r2SCAN predicts that hexagonal In3CoLa3Si2 in No. 189 has an electronic DOS at the Fermi energy of 0.30 per eV per atom.

r2SCAN predicts that orthorhombic RhYGe in No. 63 has an electronic DOS at the Fermi energy of 0.36 per eV per atom.

r²SCAN+rVV10 gives tetragonal Bi3SnPd4Sr2 in No. 115 an electronic DOS at the Fermi energy of 0.49 per eV per atom.

r2SCAN gives LaMg8Zn4 in I4/mmm an electronic DOS at the Fermi energy of 0.30 per eV per atom.